Simulation summary

1. rock-salt CdS (space group Fm-3m): r²SCAN bulk elastic modulus 82 GPa [measured: CdS (hexagonal, P63mc): bulk modulus 59 GPa (293 K, polycrystal average from single-crystal data)]
2. Ba6As3O (space group Cmc21): r2SCAN+rVV10 bulk elastic modulus 28 GPa
3. La2ZrInO (space group P4/mmm): GGA-PBEsol bulk elastic modulus 84 GPa
4. LiLa(CO3)2 (space group C2/c): r²SCAN bulk elastic modulus 97 GPa
5. YScAs2 (space group R-3m): PET-OMAD-S (machine-learned potential) bulk elastic modulus 84 GPa
6. Ti2NbCu (space group Fm-3m): SevenNet-0 (machine-learned potential) bulk elastic modulus 133 GPa
7. CoRuAl2 (space group Fm-3m): r²SCAN bulk elastic modulus 184 GPa
8. NbPt2 (space group I4/mmm): MACE-MPA-0 (machine-learned potential) bulk elastic modulus 244 GPa